Simulation summary

formula	case	functional	remark	result
amorphous O0.6La0.2Al0.2	aluminum on the lanthanum site, arithmetic mean over sites	HSE06 hybrid DFT	this method missed its lab check; a learned potential made the glass; only 3 of 6 sites gave a value	vertical transition level (-1 → 0) relative to the valence band maximum 2.80 eV; E_CBM − ε_vert(-1→0) 2.47 eV
amorphous Al0.4286O0.4286N0.1429	gold-on-aluminum substitution, arithmetic mean over sites	HSE06 hybrid DFT	this method missed its lab check in oxides; a learned potential made the glass	vertical transition level (0 → -1) relative to the valence band maximum 4.03 eV; E_CBM − ε_vert(0→-1) 0.54 eV; vertical transition level (-1 → 0) relative to the valence band maximum 1.10 eV; E_CBM − ε_vert(-1→0) 3.47 eV; vertical transition level (-1 → -2) relative to the valence band maximum 4.31 eV; E_CBM − ε_vert(-1→-2) 0.26 eV
amorphous Si2N2O	P on Si's site, mean over sites	HSE06 hybrid DFT	this method missed its lab check in oxides; a learned potential made the glass; only 1 of 6 sites gave a value	vertical transition level (+1 → 0) relative to the valence band maximum 4.12 eV; E_CBM − ε_vert(+1→0) 0.11 eV
amorphous ZrO2	Bi on Zr's site, mean over sites	HSE06 hybrid DFT	this method missed its lab check; a learned potential made the glass	vertical transition level (+1 → 0) relative to the valence band maximum 3.20 eV; E_CBM − ε_vert(+1→0) 2.01 eV; vertical transition level (0 → +1) relative to the valence band maximum 0.75 eV; E_CBM − ε_vert(0→+1) 4.46 eV; vertical transition level (0 → -1) relative to the valence band maximum 2.61 eV; E_CBM − ε_vert(0→-1) 2.60 eV